Calculations on As2 Bi3 Sb1 Y6 (space group C2/m) with AM05 (remark: doubtful: it includes the strain energy of another functional's geometry) yield a formation enthalpy of -1.18 eV/atom.
With r2SCAN+rVV10, we obtain for Hg3 S4 Zn1 (space group P-43m) a formation enthalpy of -0.38 eV/atom.
Calculations on Ga1 Mn1 Ni3 (space group C2/c) with r2SCAN meta-GGA yield a formation enthalpy of -0.28 eV/atom.
With r2SCAN meta-GGA, we obtain for Ac1 O3 Sb1 (space group R3c) a formation enthalpy of -2.52 eV/atom.
Calculations on Ge1 Hg2 Po4 (space group I-4) with r2SCAN+rVV10 yield a formation enthalpy of -0.01 eV/atom.
Calculations on Bi1 Cs1 Mo1 Se5 (space group P1) with r2SCAN meta-GGA yield a formation enthalpy of -0.69 eV/atom.
With r2SCAN+U, we obtain for B16 Co7 O32 Pb1 (space group C2) a formation enthalpy of -2.23 eV/atom.
Calculations on C₂₄H₂₈EuLiN₈S₄ (space group C2) with r2SCAN+rVV10 yield a formation enthalpy of -0.16 eV/atom.
Calculations on NaPbMnH6 (space group F-43m) with r2SCAN meta-GGA yield a formation enthalpy of 0.05 eV/atom.
With PET-OMat-S (machine-learned potential), we obtain for Co1 V7 (space group Im-3m) a formation enthalpy of -0.09 eV/atom.
With r2SCAN+rVV10, we obtain for Rb2NaBi (space group P63/mmc) a formation enthalpy of -0.51 eV/atom.
Calculations on Ba3 O9 Ru1 Ti1 Zr1 (space group Amm2) with HSE06 hybrid DFT (remark: doubtful: it includes the strain energy of another functional's geometry) yield a formation enthalpy of -2.82 eV/atom.
With vdW-DF-C09, we obtain for Cr1 Mn2 Mo3 V6 (space group Cmmm) (remark: doubtful: it includes the strain energy of another functional's geometry) a formation enthalpy of -0.15 eV/atom.
With rVV10, we obtain for Ga1 In2 Sb1 Te6 (space group Pm) a formation enthalpy of -0.17 eV/atom.
Calculations on Sn4 Zr5 (space group P6₃/mcm) with DFT-LDA yield a formation enthalpy of -0.68 eV/atom.
With r2SCAN meta-GGA, we obtain for TiNbVAl (space group F-43m) a formation enthalpy of -0.28 eV/atom.
With GGA-PBEsol, we obtain for Cr2 Fe2 Mn2 Si5 (space group Ibam) a formation enthalpy of -0.43 eV/atom.
Calculations on Co3 Mg2 Ni9 P7 (space group P-6) with r2SCAN meta-GGA yield a formation enthalpy of -0.55 eV/atom.
With r2SCAN meta-GGA, we obtain for Mn1 Pd2 (space group Pnma) a formation enthalpy of -0.45 eV/atom.
With r2SCAN+rVV10, we obtain for Bi5 In7 (space group Cm) a formation enthalpy of 0.04 eV/atom.
With r2SCAN+U, we obtain for B4 Ce1 Ga3 O12 (space group R32) a formation enthalpy of -2.68 eV/atom.
Calculations on Ga36 Mg1 N36 (space group P3m1) (spin polarisation off) with r2SCAN meta-GGA yield a formation enthalpy of -0.56 eV/atom.
With r2SCAN+rVV10, we obtain for Br1 Hf1 I5 Tl2 (space group I4mm) a formation enthalpy of -0.96 eV/atom.
With r2SCAN+U, we obtain for O4 Pd1 Pu1 (space group P2₁/c) a formation enthalpy of -1.92 eV/atom.
With r2SCAN meta-GGA, we obtain for Bi1 Cu6 Sb1 Sn2 (space group P-6m2) a formation enthalpy of 0.23 eV/atom.
Calculations on Ag1 Ca2 Ni2 O12 V3 (space group I4₁/acd) with r2SCAN+U yield a formation enthalpy of -2.32 eV/atom.
Calculations on B1 Cu1 F5 (space group C2/c) with r2SCAN meta-GGA yield a formation enthalpy of -2.53 eV/atom.
With r2SCAN meta-GGA, we obtain for Nb1 Ni1 Pt2 (space group Pmmn) a formation enthalpy of -0.65 eV/atom.
With r2SCAN+rVV10, we obtain for Cl2 Pt1 S2 (space group C2/m) a formation enthalpy of -0.52 eV/atom.
With r2SCAN meta-GGA, we obtain for AgScCr2O8 (space group I-4m2) a formation enthalpy of -2.00 eV/atom.
Calculations on Ca1 K1 Sb1 (space group P4/nmm) with r2SCAN meta-GGA yield a formation enthalpy of -0.98 eV/atom.
Calculations on Ni6CoMn8O23F (space group P1) with HSE06 hybrid DFT yield a formation enthalpy of -1.62 eV/atom.